DFT-r2SCAN run on ScRh2Al in Fm-3m finished: reflectance (450 nm) = 41 %, reflectance (550 nm) = 48 %, reflectance (633 nm) = 60 %, reflectance (650 nm) = 60 %
DFT-r2SCAN run on ZrSe in P63/mmc finished: reflectance (450 nm) = 45 %, reflectance (550 nm) = 50 %, reflectance (633 nm) = 50 %, reflectance (650 nm) = 51 %
DFT-r2SCAN run on Y3Ru2Zn4 in C2/m finished: reflectance (450 nm) = 56 %, reflectance (550 nm) = 56 %, reflectance (633 nm) = 58 %, reflectance (650 nm) = 59 %
DFT-r2SCAN run on HfCu4Zn8 in I4/mmm finished: reflectance (450 nm) = 48 %, reflectance (550 nm) = 57 %, reflectance (633 nm) = 69 %, reflectance (650 nm) = 69 %
DFT-r2SCAN run on Ca4Ir7As6 in Im-3m finished: reflectance (450 nm) = 51 %, reflectance (550 nm) = 47 %, reflectance (633 nm) = 50 %, reflectance (650 nm) = 51 %
DFT-r2SCAN run on Fe3Zn5 in Cmmm finished: reflectance (450 nm) = 48 %, reflectance (550 nm) = 49 %, reflectance (633 nm) = 54 %, reflectance (650 nm) = 55 %
DFT-r2SCAN run on La2Au3ZnAl4 in P-4m2 finished: reflectance (450 nm) = 50 %, reflectance (550 nm) = 50 %, reflectance (633 nm) = 48 %, reflectance (650 nm) = 48 %
DFT-r2SCAN run on YPd2Sn in P63/mmc finished: reflectance (450 nm) = 35 %, reflectance (550 nm) = 25 %, reflectance (633 nm) = 61 %, reflectance (650 nm) = 64 %
DFT-r2SCAN run on BaIn3 in Cmcm finished: reflectance (450 nm) = 66 %, reflectance (550 nm) = 67 %, reflectance (633 nm) = 63 %, reflectance (650 nm) = 62 %
DFT-r2SCAN run on MgRh4Ge6 in I-42m finished: reflectance (450 nm) = 46 %, reflectance (550 nm) = 49 %, reflectance (633 nm) = 45 %, reflectance (650 nm) = 45 %
DFT-r2SCAN run on ScCu3 in Pm-3n finished: reflectance (450 nm) = 53 %, reflectance (550 nm) = 67 %, reflectance (633 nm) = 66 %, reflectance (650 nm) = 65 %
DFT-r2SCAN run on Zr2Au6Zn in C2/m finished: reflectance (450 nm) = 50 %, reflectance (550 nm) = 51 %, reflectance (633 nm) = 49 %, reflectance (650 nm) = 48 %
DFT-r2SCAN run on Sr2PdPt4Sb3 in P-4m2 finished: reflectance (450 nm) = 48 %, reflectance (550 nm) = 46 %, reflectance (633 nm) = 51 %, reflectance (650 nm) = 50 %
DFT-r2SCAN run on La3Mg2Ga9 in Immm finished: reflectance (450 nm) = 60 %, reflectance (550 nm) = 61 %, reflectance (633 nm) = 60 %, reflectance (650 nm) = 60 %
DFT-r2SCAN run on HfPd in Cmcm finished: reflectance (450 nm) = 45 %, reflectance (550 nm) = 53 %, reflectance (633 nm) = 54 %, reflectance (650 nm) = 55 %
DFT-r2SCAN run on Ca3GaAlGe2 in Imm2 finished: reflectance (450 nm) = 45 %, reflectance (550 nm) = 44 %, reflectance (633 nm) = 43 %, reflectance (650 nm) = 42 %
DFT-r2SCAN run on Pt3Bi2 in Ibam finished: reflectance (450 nm) = 52 %, reflectance (550 nm) = 54 %, reflectance (633 nm) = 58 %, reflectance (650 nm) = 58 %
DFT-r2SCAN run on Hf2RhIr in Cmcm finished: reflectance (450 nm) = 42 %, reflectance (550 nm) = 48 %, reflectance (633 nm) = 53 %, reflectance (650 nm) = 54 %
DFT-r2SCAN run on Tm2Os3Ga10 in P4/mbm finished: reflectance (450 nm) = 46 %, reflectance (550 nm) = 46 %, reflectance (633 nm) = 45 %, reflectance (650 nm) = 45 %
DFT-r2SCAN run on Y4Ni2InSn4 in C2/m finished: reflectance (450 nm) = 48 %, reflectance (550 nm) = 50 %, reflectance (633 nm) = 51 %, reflectance (650 nm) = 51 %
DFT-r2SCAN run on La10Ga3Bi3 in P-62m finished: reflectance (450 nm) = 43 %, reflectance (550 nm) = 46 %, reflectance (633 nm) = 50 %, reflectance (650 nm) = 51 %
DFT-r2SCAN run on Rh5Zn4In in P4/mmm finished: reflectance (450 nm) = 55 %, reflectance (550 nm) = 52 %, reflectance (633 nm) = 51 %, reflectance (650 nm) = 51 %
DFT-r2SCAN run on Hf2MnFe in Fm-3m finished: reflectance (450 nm) = 44 %, reflectance (550 nm) = 37 %, reflectance (633 nm) = 38 %, reflectance (650 nm) = 41 %
DFT-r2SCAN run on Ca2CuRhN2 in Pmmm finished: reflectance (450 nm) = 32 %, reflectance (550 nm) = 39 %, reflectance (633 nm) = 43 %, reflectance (650 nm) = 43 %